Simulation summary

Calculations on VBa2O4 in P21/c with HSE06, on the structure from r2SCAN+U, of the electrons alone, at long wavelengths yield a double refraction of 0.052 and an optical refractive index of 1.922.